DFT results

Ga2 Pd1 Y2 (space group C2/m, no. 12) | DFT (r2SCAN) | energy above the convex hull: 19 meV/atom | atomization energy per atom: 4.46 eV per atom | density of states at the Fermi level: 0.52 per eV per atom | Sommerfeld parameter γ from the bare DOS at EF: 6.15 mJ/(mol K²) | theoretical density: 6.56 g/cc
As2 Hf1 Sr1 (space group R-3m, no. 166) | DFT (r2SCAN) | energy above the convex hull: 0.0 meV/atom | atomization energy per atom: 4.80 eV per atom | density of states at the Fermi level: 0.10 per eV per atom | Sommerfeld parameter γ from the bare DOS at EF: 0.92 mJ/(mol K²) | theoretical density: 7.01 g/cc | ΔEf with SOC: -1.328 eV per atom
Al1 Co4 Ga1 La2 (space group P-3m1, no. 164) | DFT (r2SCAN) | energy above the convex hull: 98 meV/atom | atomization energy per atom: 4.38 eV per atom | density of states at the Fermi level: 0.57 per eV per atom | Sommerfeld parameter γ from the bare DOS at EF: 10.80 mJ/(mol K²) | theoretical density: 6.45 g/cc
Rh1 Te5 Y6 (space group C2/m, no. 12) | r2SCAN+rVV10 | energy above the convex hull: 0.0 meV/atom | atomization energy per atom: 5.19 eV per atom | density of states at the Fermi level: 0.47 per eV per atom | Sommerfeld parameter γ from the bare DOS at EF: 13.4 mJ/(mol K²) | theoretical density: 6.10 g/cc | ΔEf with SOC: -1.479 eV per atom
Ni1 Sr8 (space group Fm-3m, no. 225) | DFT (r2SCAN) | energy above the convex hull: 12 meV/atom | atomization energy per atom: 2.11 eV per atom | density of states at the Fermi level: 0.63 per eV per atom | Sommerfeld parameter γ from the bare DOS at EF: 13.41 mJ/(mol K²) | theoretical density: 2.80 g/cc
PuIr4B4 (space group P42/n) | DFT (r2SCAN) | energy above the convex hull: 0.0 meV/atom | atomization energy per atom: 6.85 eV per atom | density of states at the Fermi level: 0.28 per eV per atom | Sommerfeld parameter γ from the bare DOS at EF: 5.94 mJ/(mol K²) | theoretical density: 15.16 g/cc | ΔEf with SOC: -0.548 eV per atom
YTi2Rh3 (space group P4/mmm) | DFT (r2SCAN) | energy above the convex hull: 11 meV/atom | atomization energy per atom: 5.79 eV per atom | density of states at the Fermi level: 0.62 per eV per atom | Sommerfeld parameter γ from the bare DOS at EF: 8.76 mJ/(mol K²) | theoretical density: 8.29 g/cc
Cr2 Ir3 Rh3 (space group Pmmm, no. 47) | DFT (r2SCAN) | energy above the convex hull: 2 meV/atom | atomization energy per atom: 5.78 eV per atom | density of states at the Fermi level: 0.86 per eV per atom | Sommerfeld parameter γ from the bare DOS at EF: 16.24 mJ/(mol K²) | theoretical density: 15.06 g/cc | ΔEf with SOC: -0.205 eV per atom
Ga1 Mn3 Pd12 (space group P4/mmm, no. 123) | DFT (r2SCAN) | energy above the convex hull: 17 meV/atom | atomization energy per atom: 4.24 eV per atom | density of states at the Fermi level: 0.88 per eV per atom | Sommerfeld parameter γ from the bare DOS at EF: 33.0 mJ/(mol K²) | theoretical density: 10.6 g/cc
Ag1 Al3 La4 (space group P4/mmm, no. 123) | DFT (r2SCAN) | energy above the convex hull: 65 meV/atom | atomization energy per atom: 4.02 eV per atom | density of states at the Fermi level: 0.55 per eV per atom | Sommerfeld parameter γ from the bare DOS at EF: 10.48 mJ/(mol K²) | theoretical density: 5.59 g/cc
Al2 Ba1 Ir2 (space group P4/nmm, no. 129) | DFT (r2SCAN) | energy above the convex hull: 166 meV/atom | atomization energy per atom: 5.36 eV per atom | density of states at the Fermi level: 0.43 per eV per atom | Sommerfeld parameter γ from the bare DOS at EF: 5.05 mJ/(mol K²) | theoretical density: 9.51 g/cc | ΔEf with SOC: -0.639 eV per atom
In1 Ni2 Sc2 (space group Cmmm, no. 65) | DFT (r2SCAN) | energy above the convex hull: 6 meV/atom | atomization energy per atom: 4.49 eV per atom | density of states at the Fermi level: 0.58 per eV per atom | Sommerfeld parameter γ from the bare DOS at EF: 6.80 mJ/(mol K²) | theoretical density: 6.16 g/cc
Mg1 Sc2 Y1 (space group P4/mmm, no. 123) | DFT (r2SCAN) | energy above the convex hull: 68 meV/atom | atomization energy per atom: 3.46 eV per atom | density of states at the Fermi level: 0.80 per eV per atom | Sommerfeld parameter γ from the bare DOS at EF: 7.60 mJ/(mol K²) | theoretical density: 3.20 g/cc
Ca2Mg3Ni2 (space group C2/m) | DFT (r2SCAN) | energy above the convex hull: 55 meV/atom | atomization energy per atom: 2.74 eV per atom | density of states at the Fermi level: 0.57 per eV per atom | Sommerfeld parameter γ from the bare DOS at EF: 9.38 mJ/(mol K²) | theoretical density: 2.99 g/cc
Ga2 Hf1 Mn6 Sn4 (space group P6/mmm, no. 191) | DFT (r2SCAN) | energy above the convex hull: 20 meV/atom | atomization energy per atom: 3.57 eV per atom | density of states at the Fermi level: 0.49 per eV per atom | Sommerfeld parameter γ from the bare DOS at EF: 15.1 mJ/(mol K²) | theoretical density: 8.05 g/cc | ΔEf with SOC: -0.151 eV per atom
Sr2PdPt3Zn4 (space group P-4m2) | DFT (r2SCAN) | energy above the convex hull: 0.0 meV/atom | atomization energy per atom: 3.80 eV per atom | density of states at the Fermi level: 0.31 per eV per atom | Sommerfeld parameter γ from the bare DOS at EF: 7.2 mJ/(mol K²) | theoretical density: 9.64 g/cc | ΔEf with SOC: -0.711 eV per atom
Sc3 Y5 (space group P4mm, no. 99) | DFT (r2SCAN) | energy above the convex hull: 81 meV/atom | atomization energy per atom: 4.00 eV per atom | density of states at the Fermi level: 0.94 per eV per atom | Sommerfeld parameter γ from the bare DOS at EF: 17.68 mJ/(mol K²) | theoretical density: 3.98 g/cc
Cu1 S4 Ti1 V1 (space group Pmma, no. 51) | DFT (r2SCAN) | energy above the convex hull: 0.0 meV/atom | atomization energy per atom: 4.78 eV per atom | density of states at the Fermi level: 0.26 per eV per atom | Sommerfeld parameter γ from the bare DOS at EF: 4.27 mJ/(mol K²) | theoretical density: 3.94 g/cc
La1 Pt5 Si2 (space group Immm, no. 71) | DFT (r2SCAN) | energy above the convex hull: 67 meV/atom | atomization energy per atom: 6.19 eV per atom | density of states at the Fermi level: 0.38 per eV per atom | Sommerfeld parameter γ from the bare DOS at EF: 7.28 mJ/(mol K²) | theoretical density: 14.25 g/cc | ΔEf with SOC: -0.953 eV per atom
Al1 Au1 Ba1 (space group P4/nmm, no. 129) | DFT (r2SCAN) | energy above the convex hull: 84 meV/atom | atomization energy per atom: 3.63 eV per atom | density of states at the Fermi level: 0.56 per eV per atom | Sommerfeld parameter γ from the bare DOS at EF: 3.96 mJ/(mol K²) | theoretical density: 7.13 g/cc | ΔEf with SOC: -0.644 eV per atom
Au1 Ca1 Zn3 (space group Cmcm, no. 63) | DFT (r2SCAN) | energy above the convex hull: 38 meV/atom | atomization energy per atom: 2.39 eV per atom | density of states at the Fermi level: 0.43 per eV per atom | Sommerfeld parameter γ from the bare DOS at EF: 5.10 mJ/(mol K²) | theoretical density: 7.50 g/cc | ΔEf with SOC: -0.418 eV per atom
Ba3 F1 O2 (space group Immm, no. 71) | DFT (r2SCAN) | energy above the convex hull: 84 meV/atom | atomization energy per atom: 4.92 eV per atom | density of states at the Fermi level: 0.26 per eV per atom | Sommerfeld parameter γ from the bare DOS at EF: 3.60 mJ/(mol K²) | theoretical density: 6.06 g/cc
Ti6C5F (space group C2/m) | DFT (r2SCAN) | energy above the convex hull: 11 meV/atom | atomization energy per atom: 6.86 eV per atom | density of states at the Fermi level: 0.32 per eV per atom | Sommerfeld parameter γ from the bare DOS at EF: 9.1 mJ/(mol K²) | theoretical density: 4.87 g/cc
Cu1 La3 N1 (space group Pnma, no. 62) | DFT (r2SCAN) | energy above the convex hull: 0.0 meV/atom | atomization energy per atom: 4.80 eV per atom | density of states at the Fermi level: 0.60 per eV per atom | Sommerfeld parameter γ from the bare DOS at EF: 7.05 mJ/(mol K²) | theoretical density: 6.62 g/cc